DFT results

PET-OMAD-S (machine-learned potential) predicts that Bi12HfO20 (I23) (+3.6% biaxial strain in the (001) plane, other dimensions held) has an energy relative to the unstrained cell of 16.67 meV/atom and a mean in-plane stress, positive in tension of 4.178 GPa.
PET-MAD-S 1.6 (machine-learned potential) gives Cd3HgO4 (Pm-3m) (remark: without LO-TO splitting) a highest zone-center phonon frequency of 386 cm-1.
r2SCAN predicts that rosiaite-type lead metaantimonate has a mean Bader charge (Pb) of 1.56 e, a mean Bader charge (Sb) of 3.04 e and a mean Bader charge (O) of -1.27 e.
r2SCAN predicts that SrIn2O4 (Fd-3m) (at 300 K) has a frequency below which heat is carried in 100 nm grains (50%) of 66 cm-1 and a frequency below which heat is carried in 100 nm grains (90%) of 197 cm-1.
r²SCAN+rVV10 gives Nb4O5 (100)/CdTe (110) (remark: this method failed a lab check: work of separation) a work of separation of 1.26 J/m².
HSE06+SOC predicts that the Ga0.75In0.25N/Ga0.6875Al0.3125N heterojunction, (0001) orientation, at the in-plane lattice constant of GaN (remark: this method failed a lab check: barrier for holes) has a hole barrier from the first layer into the second of 0.505 eV.
r2SCAN gives SrZn2P2 (I4/mmm) a hole mass (in the ab plane) of 1.5 m_e and a hole mass (along c) of 0.17 m_e.
HSE06+SOC gives Au3P11 (Cm) a undoped Seebeck coefficient with scattering by density of states (600 K) of 806 μV/K and a undoped Seebeck coefficient with scattering by density of states (900 K) of 555 μV/K.
r2SCAN gives Mg4Rh2CuAu (R-3m) a reflectance (450 nm) of 55 %, a reflectance (550 nm) of 53 %, a reflectance (633 nm) of 64 % and a reflectance (650 nm) of 66 %.
rVV10 gives C12H12N2Te2 (P-1) (at p = 2 GPa) a mean electron effective mass of 0.71 m_e.
r2SCAN gives FeRuIrGe (F-43m) a shear modulus of 80 GPa.
r2SCAN gives HfMn2Ga4 (I4/mmm) a plasma frequency of 3.22 eV, a rms Fermi velocity of 4.08 ×10⁵ m/s, a resistivity times mean free path of 21.2 ×10⁻¹⁶ Ω m², a lowest plasma frequency of 3.17 eV, a highest plasma frequency of 3.33 eV and a resistivity times mean free path along best axis of 18.5 ×10⁻¹⁶ Ω m².